[PBE+U] Sr6Cr5O15 [C2]: volume of the conventional unit cell (52 atoms) = 708.8 Å³
[optB88-vdW] ZnSnS₂ [#99]: unit cell volume (Z = 1) = 95.64 Å³
[r²SCAN] SrZnF5 [C2/c]: unit-cell volume = 442.7 Å³, number of atoms in the cell = 28
[r²SCAN] Zr3Al2O [P4132]: cell volume V = 400.1 Å³, number of formula units Z = 4, volume per atom = 16.67 Å³
[HSE12] MnAu₅Al [#123]: unit-cell volume (Z = 1) = 125.2 Å³, volume per atom = 17.88 Å³
[PET-OMat-S (machine-learned potential)] Pd4CdGa [P1]: cell volume V = 96.82 Å³, number of formula units Z = 1
[r²SCAN+rVV10] BaMgAsF [#129]: volume of the conventional unit cell (8 atoms) = 182.8 Å³
[GGA-PBEsol] Ca₂VO₃ [#71]: cell volume (Z = 2) = 142.9 Å³
[DFT-LDA] InB2N2Sb [Cm]: conventional cell volume = 234.3 Å³, number of formula units Z = 2
[mBEEF] NbPt₆Ga [#123]: unit cell volume = 118.4 Å³, number of atoms in the cell = 8
[HSE] YHf2Rh3 [P4/mmm]: cell volume V (Z = 1) = 109.8 Å³, volume per atom = 18.31 Å³
[SevenNet-0 (machine-learned potential)] BaAuSn [#187]: cell volume V = 97.95 Å³, number of formula units Z = 1, volume per atom = 32.65 Å³
[GGA-PBEsol] Y₂Lu₂S₃O₄ [#38]: unit cell volume = 352.0 Å³, number of formula units Z = 2, volume per atom = 16.00 Å³
[WC] Mg₂CdZnO₄ [#160]: cell volume (hexagonal axes) = 250.5 Å³, number of atoms in the cell = 24, volume per atom = 10.44 Å³
[SevenNet-0 (machine-learned potential)] InBi [P63/mmc]: conventional cell volume (Z = 2) = 127.7 Å³
[MACE-MPA-0 (machine-learned potential)] LaBr2I [P21/m]: unit cell volume = 280.1 Å³, number of formula units Z = 2, volume per atom = 35.02 Å³